| Crystal | Symmetry | Case | Method | Remark | Result |
|---|---|---|---|---|---|
| P-6m2 WC(10-10) on Pm-3m BaSnO3(100) | - | - | r²SCAN+rVV10 | this method failed a lab check: work of separation | separation work 1.97 J m-2 |
| YZn4 | Cmcm | - | r2SCAN | - | unscreened plasma frequency 4.86 eV; root-mean-square Fermi velocity 6.35 ×10⁵ m/s; ρ0 × λ 14.5 ×10⁻¹⁶ Ω m²; minimum plasma frequency 4.55 eV; maximum plasma frequency 5.01 eV; ρλ product along the best axis 13.9 ×10⁻¹⁶ Ω m² |
| SrBe2N2 | I4/mcm | Be monovacancy, optimal growth conditions for forming the defect | r²SCAN with HSE06 band edges | - | defect formation energy with EF halfway between the VBM and CBM 3.21 eV |
| Pb2TiO6 | Pbcn | - | r²SCAN+rVV10 | - | ΔEf -1.79 eV per atom |